First-principles data

At the DFT (r2SCAN) level, tetragonal Be$_2$AlB$_2$ in I4/mmm shows a volume of the conventional unit cell (10 atoms) of 82.00 Å³.
According to r2SCAN+D3(BJ), tetragonal ZnI$_2$ in P4$_2$/nmc has a volume of the conventional unit cell (Z = 2) of 216.7 Å³.
According to SevenNet-0 (machine-learned potential), hexagonal TiNiSi in P$\bar{6}$2m has a volume of the conventional unit cell (9 atoms) of 118.3 Å³ and a volume per atom of 13.14 Å³.
At the r2SCAN+U level, Mn2O3(OH) in Pmc21 shows a volume of the conventional unit cell of 130.3 Å³ and a number of atoms in the cell of 14.
According to DFT (r2SCAN), tetragonal MgPd$_2$Cd$_2$ in I4/mmm has a volume of the conventional unit cell (Z = 2) of 172.9 Å³.
According to PBE+U, La2VFeO6 in P21/c has a volume of the conventional unit cell of 251.0 Å³ and a number of atoms in the cell of 20.
At the DFT (r2SCAN) level, Pr6Si4S17 in P-1 shows a volume of the conventional unit cell of 1288 Å³ and a number of atoms in the cell of 54.
At the MACE-MPA-0 (machine-learned potential) level, K2TeS3 in Cc shows a volume of the conventional unit cell of 783.8 Å³ and a number of atoms in the cell of 24.